Simulation summary

## HfO2 (space group Pca21), P on O's site, site 4a at 0.13 0.43 0.36, in the growth that favours it most
r²SCAN with HSE06 band edges results
remark: further charges may be stable
E_f(q = +3, EF = E_VBM): -4.23 eV
E_f(q = +2, EF = E_VBM): -1.10 eV
E_f(q = +1, EF = E_VBM): 1.25 eV
E_f(q = 0, EF = E_VBM): 4.43 eV
E_f(q = -1, EF = E_VBM): 7.68 eV

## Li2CN2 (space group I4/mmm), Mg on Li's site, in the growth that favours it most
r²SCAN with HSE06 band edges results
remark: further charges may be stable
E_f(q = +1, EF = E_VBM): -2.00 eV
E_f(q = -1, EF = E_VBM): 6.64 eV

## M-YTaO₄, point defect Co_Ta, in the growth that favours it most
r²SCAN with HSE06 band edges results
E_f(q = -3, EF = E_VBM): 10.08 eV
E_f(q = -4, EF = E_VBM): 16.40 eV

## Ag₂CdZn₃Ga₂S₈ (space group P1), point defect Hᵢ, in the growth that favours it most
r²SCAN with HSE06 band edges results
E_f(q = +1, EF = E_VBM): 0.13 eV
E_f(q = -1, EF = E_VBM): 4.14 eV

## CuMgVO₄ (space group Cmcm), point defect Mg_Cu, in the growth that favours it most
r²SCAN with HSE06 band edges results
remark: further charges may be stable
E_f(q = +1, EF = E_VBM): -0.24 eV
E_f(q = 0, EF = E_VBM): 1.49 eV

## BaTe₂O₆ (space group Cmcm), point defect F_O, site 4c at 0 0.73 0.25, in the growth that favours it most
r²SCAN with HSE06 band edges results
remark: further charges may be stable
E_f(q = +1, EF = E_VBM): -1.54 eV

## Cu₂InAlSe₄ (space group I4̄2m), point defect Si_Al, in the growth that favours it most
r²SCAN with HSE06 band edges results
E_f(q = +1, EF = E_VBM): -0.22 eV
E_f(q = 0, EF = E_VBM): 0.94 eV

## rocksalt YN (space group Fm3̄m), point defect Hf_Y, in the growth that favours it most
r²SCAN with HSE06 band edges results
remark: further charges may be stable; Its formation energy is below zero at every Fermi level, so either the crystal takes up this defect in bulk, or a competing phase that would limit it isn't listed
E_f(q = +1, EF = E_VBM): -1.53 eV
E_f(q = 0, EF = E_VBM): -0.43 eV

## Ca₆SnO₈ (space group Fm3̄m), point defect Snᵢ, in the growth that favours it most
r²SCAN with HSE06 band edges results
E_f(q = -2, EF = E_VBM): 13.59 eV

## SrMg2N2 (space group P-3m1), Al on Mg's site, in the growth that favours it most
r²SCAN with HSE06 band edges results
E_f(q = +1, EF = E_VBM): -1.31 eV
E_f(q = 0, EF = E_VBM): 1.59 eV

## Ba₄In₂Te₂Se₅ (space group P4/mbm), point defect Mg_In, in the growth that favours it most
r²SCAN+rVV10 with HSE06 band edges results
remark: further charges may be stable
E_f(q = +1, EF = E_VBM): 1.12 eV
E_f(q = 0, EF = E_VBM): 0.87 eV
E_f(q = -1, EF = E_VBM): 1.28 eV

## calcite-type InBO3 (space group R-3c), Er on In's site, in the growth that favours it most
r²SCAN with HSE06 band edges results
E_f(q = 0, EF = E_VBM): 0.23 eV